Calculated properties

CAM-B3LYP run on Sn2Si3Ge3 [Cm] finished: unit-cell volume = 388.3 Å³, number of formula units Z = 2
GAM run on HgCu2Sr2O2Se2 [I4/mmm, tetragonal] finished: unit-cell volume (Z = 2) = 371.6 Å³, volume per atom = 20.65 Å³
PBE run on Al2Cu3CoTi2 [Pn-3m, cubic] finished: unit-cell volume = 214.6 Å³, number of formula units Z = 2
HSE06 run on VW2C2N [Amm2] finished: unit-cell volume = 116.1 Å³, number of atoms in the cell = 12
PBE run on InMnY4 [F-43m, cubic] finished: unit-cell volume = 2579 Å³, number of atoms in the cell = 96
PBEsol run on Al2Ni [Fm-3m, cubic] finished: unit-cell volume (12 atoms) = 179.3 Å³
MACE-MPA-0 (machine-learned potential) run on Zr3Sc6S2O [C2/m, monoclinic] finished: unit-cell volume (24 atoms) = 488.8 Å³
PBEsol run on NbYSe4 [I4_1/a, tetragonal] finished: unit-cell volume (24 atoms) = 607.7 Å³